Simulation summary

r²SCAN+rVV10 predicts that Ba$_2$La$_2$Bi$_3$ in I2$_1$3, cubic has a total magnetic moment per formula unit of 0.97 μB.
PBEsol+U predicts that NaMn$_2$InTe$_4$ in I$\bar{4}$2m, tetragonal has a total spin moment of 0.00 μB/formula unit.
r2SCAN gives Li$_2$TaO$_3$ in Immm, orthorhombic a total magnetic moment per formula unit of 0.00 μB.
PBEsol gives ZrFeH in Pmma (remark: another spin order may be lower) a total spin moment of 0.96 μB/formula unit.
r2SCAN gives lithium metahafnate in Immm, orthorhombic a net moment of 0.00 μB/formula unit.
r²SCAN+U+rVV10 predicts that MnNbP$_2$O$_6$ in P1, triclinic (remark: the magnetic order is undecided) has a total magnetic moment per formula unit of 1.37 μB.
r2SCAN gives ZnIn$_2$Ga$_2$O$_7$ in P6$_3$mc, hexagonal a total magnetic moment per formula unit of 0.00 μB.
HSE06+D3 predicts that SrPb$_7$Ti$_{12}$O$_{32}$ in Cm, monoclinic has a total spin moment of 0.00 μB/formula unit.
HSE06 gives MgScGaO$_4$ in P2/m, monoclinic a magnetic moment per formula unit of 0.00 μB.
r2SCAN gives Cs$_2$HfO$_3$ in Cmcm, orthorhombic a M$_{tot}$ of 0.00 μB per formula unit.
r2SCAN gives TlIrS$_2$ in R$\bar{3}$m, rhombohedral a net magnetic moment of 0.00 μB/formula unit.
r²SCAN+U predicts that CuCoScF$_7$ in P2$_1$/c, monoclinic has a magnetic moment of 0.00 μB/formula unit.